Computed values

Formula & Symmetry & Method & Result \\
\hline
AgBiTeSe & P6$_3$mc, hexagonal & r2SCAN+rVV10 and r2SCAN & Fröhlich coupling constant α for holes 1.44; polaronic binding energy of a hole 24 meV; average LO phonon energy 16 meV \\
Dy$_2$SiO$_4$Se & Pbcm, orthorhombic & r2SCAN & Fröhlich coupling constant α for holes 4.46; polaronic binding energy of a hole 198 meV; average LO phonon energy 41 meV \\
Ba2GeTe2Se2 & P21/m & r2SCAN+rVV10 and r2SCAN & Fröhlich coupling constant α for holes 1.73; polaronic binding energy of a hole 27 meV; hole polaron effective mass 0.72 mₑ; average LO phonon energy 15 meV \\
BaSr$_2$Te$_3$ & Immm, orthorhombic & r2SCAN+rVV10 and r2SCAN & Fröhlich coupling constant α for holes 1.80; polaronic binding energy of a hole 35 meV; hole polaron effective mass 0.79 mₑ; average LO phonon energy 19 meV \\
Y4OsBr4 & C2/c & r2SCAN+rVV10 and r2SCAN & Fröhlich coupling constant α for holes 2.46; polaronic binding energy of a hole 60 meV; average LO phonon energy 23 meV \\
MgB7 & Imma & r2SCAN & Fröhlich coupling constant α for holes 2.20; polaronic binding energy of a hole 45 meV; average LO phonon energy 20 meV \\
dysprosium tantalate & C2/c, monoclinic & r2SCAN & Fröhlich coupling constant α for holes 3.98; polaronic binding energy of a hole 284 meV; average LO phonon energy 67 meV \\
BaU2O7 & I41/amd & r2SCAN & Fröhlich coupling constant α for holes 8.24; average LO phonon energy 46 meV \\
BaMg3TiN4 & Cm & r2SCAN & Fröhlich coupling constant α for holes 2.23; polaronic binding energy of a hole 130 meV; hole polaron effective mass 2.3 mₑ; average LO phonon energy 56 meV \\
strontium bismuth niobate & Cmc2$_1$, orthorhombic & r2SCAN & Fröhlich coupling constant α for holes 4.59; polaronic binding energy of a hole 305 meV \\
ordered MgSe$_{0.8}$S$_{0.2}$ & Immm, orthorhombic & r2SCAN & Fröhlich coupling constant α for holes 2.09; polaronic binding energy of a hole 86 meV; hole polaron effective mass 1.1 mₑ; average LO phonon energy 40 meV \\
AgBi$_5$S$_8$ & F$\bar{4}$3m, cubic & r2SCAN+rVV10 and r2SCAN & Fröhlich coupling constant α for holes 1.98; polaronic binding energy of a hole 55 meV; hole polaron effective mass 2.5 mₑ; average LO phonon energy 27 meV \\